Simulation summary

Formula  Symmetry  System  Method  Remark  Result
gallium monoxide (GaO)  No. 62  -  HSE06  -  calculated band gap 3.54 eV
zincblende magnesium telluride(2 1 0) surface  -  terminated by a half-occupied layer of Mg over Te  r2SCAN+rVV10  -  Mg surface-atom displacement along the outward normal, referenced to the slab center -2.46 Å
ZrPdPt$_4$  No. 63  -  r²SCAN  -  calculated energy gap including spin-orbit interaction 0.00 eV
MgIn$_2$GeO$_6$  No. 146  -  PBEsol  -  bulk modulus K 155 GPa
ZrTi$_2$S$_5$Se  No. 156  -  LDA  -  average volume per atom 19.0 Å^3/atom
AlNSBr3  P21/c  -  r2SCAN+rVV10  -  occupation n_4p per Br atom 5.4; normalized first moment of the occupied Br 4p projected density of states about the VBM -1.42 eV
SrAu$_2$O$_4$  No. 88  electrons  HSE06+SOC  -  (S²σ/τ)_max at T = 300 K 8.1 ×10¹⁰ W/(m K² s); (S²σ/τ)_max at T = 600 K 16 ×10¹⁰ W/(m K² s); (S²σ/τ)_max at T = 900 K 19 ×10¹⁰ W/(m K² s)
MnTi$_2$Te$_6$  No. 164  -  r2SCAN+SOC  -  magnetocrystalline anisotropy K 1.51 MJ/m³; magnetocrystalline anisotropy energy 2.3 meV per magnetic atom; spin-only magnetisation 0.15 T
Zn2SnSe4  I-42m  -  r2SCAN+rVV10 and r2SCAN  signs depend on the cell's orientation  piezoelectric polarisation per unit strain, e$_{14}$ -0.12 C/m2; piezoelectric polarisation per unit strain, e$_{36}$ -0.17 C/m2
Tl$_2$NiInF$_6$  No. 225  -  r2SCAN+U  -  V$_{zz}$ at the Tl nucleus 0.00 ×10²¹ V/m²; V$_{zz}$ at the Ni nucleus 0.00 ×10²¹ V/m²; V$_{zz}$ at the In nucleus 0.00 ×10²¹ V/m²; V$_{zz}$ at the F nucleus 9.17 ×10²¹ V/m²; (V$_{xx}$ − V$_{yy}$)/V$_{zz}$ at the F site 0.00
Ni$_3$Pd$_4$Cu$_2$  No. 12  -  r²SCAN  -  occupation n_3d per Ni atom 8.7; Ni 3d-band center vs. E$_F$ (occupied states) -2.03 eV; occupation n_4d per Pd atom 9.4; Pd 4d-band center vs. E$_F$ (occupied states) -3.08 eV; occupation n_3d per Cu atom 9.8; Cu 3d-band center vs. E$_F$ (occupied states) -2.62 eV
K$_3$Ni$_2$O$_4$  No. 11  -  r2SCAN+U  -  bulk modulus K 48 GPa